Calculations on MgCu2Zn3 in P6/mmm with OFR2 yield a volume of the conventional unit cell of 87.44 Å³, a number of atoms in the cell of 6 and a volume per atom of 14.57 Å³.
Calculations on trigonal Hf1 N4 Nb1 Zr2 in P3m1, no. 156 with PET-OMat-S (machine-learned potential) yield a conventional cell volume (8 atoms) of 93.50 Å³.
Calculations on LiTlZnCl4 in P21/m with r2SCAN+rVV10 yield a unit-cell volume of 338.5 Å³, a number of atoms in the cell of 14 and a volume per atom of 24.18 Å³.
With DFT (r2SCAN), we obtain for Ru5Zn2B4 in Pbam a unit cell volume (22 atoms) of 240.7 Å³.
With PBE+SOC, we obtain for MoW3 in Ama2 a conventional cell volume (16 atoms) of 258.8 Å³.
Calculations on CaB2C2 in I4/mcm with DFT-PBE yield a volume of the conventional unit cell of 214.1 Å³, a number of formula units Z of 4 and a volume per atom of 10.71 Å³.
With DFT (r2SCAN), we obtain for trigonal Ca1 Os6 Ru45 W4 in P3m1, no. 156 a volume of the conventional unit cell (56 atoms) of 775.0 Å³.
With DFT (r2SCAN), we obtain for hexagonal Sc1 W2 in P6<sub>3</sub>/mmc, no. 194 a unit cell volume (12 atoms) of 220.8 Å³.
With DFT (r2SCAN), we obtain for orthorhombic NaNb<sub>3</sub>O<sub>8</sub> (sodium triniobate) in Ibam, no. 72 a unit cell volume of 535.2 Å³ and a number of atoms in the cell of 48.
Calculations on HfZr2O6 in Cm with DFT (r2SCAN) yield a volume of the unit cell of 245.3 Å³ and a number of formula units Z of 2.
Calculations on NbTeI in R3m with r2SCAN+rVV10 yield a volume of the conventional unit cell (hexagonal axes, Z = 3) of 250.9 Å³ and a volume per atom of 27.88 Å³.
Calculations on Pt3Si in I4/mcm with hybrid DFT (HSE06) yield a volume of the conventional unit cell of 233.3 Å³ and a number of formula units Z of 4.
Calculations on orthorhombic Al3 Cu1 Ni1 Pt1 in Amm2, no. 38 with SG4 yield a volume of the conventional unit cell (12 atoms) of 159.3 Å³ and a volume per atom of 13.28 Å³.
Calculations on cubic C3 Fe8 Sn1 Ti4 in Pm-3m, no. 221 with DFT (LDA) yield a unit cell volume (16 atoms) of 162.9 Å³.
With DFT-PBEsol, we obtain for L10 TaIr a cell volume V of 31.22 Å³ and a number of formula units Z of 1.
Calculations on Cu2GeO3 in C2/m with hybrid DFT (HSE06) yield a volume of the conventional unit cell of 297.1 Å³ and a number of atoms in the cell of 24.
Calculations on Cu in Fm-3m with GFN1-xTB (tight binding) yield a unit cell volume (4 atoms) of 55.92 Å³.
With rev-vdW-DF2, we obtain for AlSe in R-3m a unit-cell volume (hexagonal axes, 12 atoms) of 303.5 Å³ and a volume per atom of 25.29 Å³.
With PET-OMAD-S (machine-learned potential), we obtain for monoclinic Al4 As1 P2 Sb1 in Cm, no. 8 a conventional cell volume of 367.9 Å³ and a number of atoms in the cell of 16.
With DFT-PBEsol, we obtain for wurtzite indium arsenide in P6<sub>3</sub>mc, no. 186 a cell volume (4 atoms) of 112.8 Å³ and a volume per atom of 28.20 Å³.
Calculations on HgPb2Sn3Te5Se in Cm with DFT (r2SCAN) yield a volume of the unit cell (Z = 2) of 766.1 Å³ and a volume per atom of 31.92 Å³.
Calculations on triclinic Ag1 Fe1 O4 Se1 in P-1, no. 2 with r2SCAN+U+rVV10 yield a cell volume V of 589.3 Å³, a number of atoms in the cell of 42 and a volume per atom of 14.03 Å³.
With AM05, we obtain for orthorhombic Ir1 Rh1 in Pmmn, no. 59 a unit cell volume of 54.62 Å³ and a number of formula units Z of 2.
With DFT (r2SCAN), we obtain for C15 ZrV2 in Fd-3m a volume of the conventional unit cell (24 atoms) of 394.4 Å³ and a volume per atom of 16.43 Å³.
Calculations on Hf4RhIn in P4/mmm with r2SCAN+D3(BJ) yield a volume of the unit cell (Z = 1) of 120.6 Å³.
Calculations on YIn3N4 in Pm-3m with DFT (r2SCAN) yield a unit-cell volume of 105.9 Å³ and a number of atoms in the cell of 8.
Calculations on monoclinic Br4 I2 K1 Rb1 Te1 in Cm, no. 8 with hybrid DFT (HSE06) yield a cell volume of 723.5 Å³ and a number of atoms in the cell of 18.
With DFT-PBEsol, we obtain for orthorhombic Ba2 O9 Sn3 Sr1 in Cmmm, no. 65 a unit cell volume of 414.8 Å³ and a number of atoms in the cell of 30.
Calculations on hexagonal As2 Si1 Ti3 Zr3 in P-62m, no. 189 with DFT (r2SCAN) yield a unit cell volume of 158.5 Å³ and a number of formula units Z of 1.
With DFT-PBEsol, we obtain for tetragonal Ca1 Hf2 O6 Pb1 in P4/mmm, no. 123 a unit-cell volume of 136.3 Å³ and a number of formula units Z of 1.
With DFT-PBEsol, we obtain for monoclinic Al8 As7 Sb1 in Pm, no. 6 a conventional cell volume of 378.3 Å³ and a number of atoms in the cell of 16.
With MACE-MPA-0+D3(BJ) (machine-learned potential), we obtain for tetragonal ZrGeO<sub>4</sub> (zirconium germanate) in P-42<sub>1</sub>m, no. 113 a conventional cell volume (12 atoms) of 135.4 Å³.